- beta-ZrLi₂Cl₆ (No. 12): r²SCAN+rVV10 cell volume V 404.5 Å³, number of formula units Z 2